## MoPd₆Al in P4/mmm, no. 123
r2SCAN results
dNN(Mo–Pd): 2.75 angstrom
dNN(Pd–Al): 2.75 angstrom
shortest Pd–Pd distance: 2.75 angstrom